DFT (r2SCAN) run on Ni3Rh2B2 (C2/m, No. 12) finished: interband ε2 (0.5 eV) = 96, interband ε2 (0.75 eV) = 75, interband ε2 (1 eV) = 52, interband ε2 (1.25 eV) = 37, interband ε2 (1.5 eV) = 28, interband ε2 (2 eV) = 20
PBEsol+DMFT at 600 K with a fixed double counting run on Ta9W3Fe14 (R3m, No. 160), double counting: fixed, bands: pbesol, kelvin: 600 finished: magnetic ions' share of the states at the poorer edge of the gap by DMFT, taken as 0 if there is no gap or a wide band sets it = 0.00 %
DFT (r2SCAN) run on WPd2Cu (R3m, No. 160) finished: permittivity at 633 nm (ε1) = -5.2, permittivity at 633 nm (ε2) = 22
DFT (r2SCAN) run on Sr2Zn3Ga (Cm, No. 8) finished: volume = 23.6 Å³ per atom
r2SCAN+rVV10 run on CaY2O2 (I4/mmm, No. 139) finished: volume = 26.1 Å³ per atom
DFT (r2SCAN) run on Cr5Se8 (P-3m1) finished: magnetic moment = 0.62 μB per atom
r2SCAN+rVV10 run on amorphous Ta56Ti37Nb7 oxide (remark: a learned potential made the glass) finished: Cahill-Pohl minimum thermal conductivity at 300 K = 0.86 W/(m K), Cahill-Pohl minimum thermal conductivity at high temperature = 0.94 W/(m K), longitudinal speed of sound = 4.52 km/s, transverse speed of sound = 2.44 km/s
DFT (r2SCAN) run on La11Zn4In9 (Cmmm, No. 65) finished: states at the Fermi level per eV per atom of its element (La 5d) = 0.81, states at the Fermi level per eV per atom of its element (La 4f) = 0.080, states at the Fermi level per eV per atom of its element (Zn 3d) = 0.012, states at the Fermi level per eV per atom of its element (In 5s) = 0.025, states at the Fermi level per eV per atom of its element (In 5p) = 0.29
PBEsol+DMFT run on Zr3VCN (Imm2, No. 44), using the Ti3VCN cell parameters finished: largest lasting moment of a d shell in the paramagnet = 0.180 μB, largest instantaneous moment of a d shell = 1.817 μB, mass enhancement of the quasiparticles = 1.116
DFT (r2SCAN) run on AgCu4(AsO4)3 (C2/c, No. 15), 300 K finished: frequency below which heat is carried (50%) = 40 cm-1, frequency below which heat is carried (90%) = 218 cm-1
DFT (r2SCAN) run on K2B12F12 (C2/c) finished: formation energy = -2.01 eV per atom
hybrid DFT (HSE06) run on Heusler YAu2In (Fm-3m), (110) surface, 9.7 Å film finished: density of states within about 0.2 eV of the Fermi level = 0.442 states/eV per atom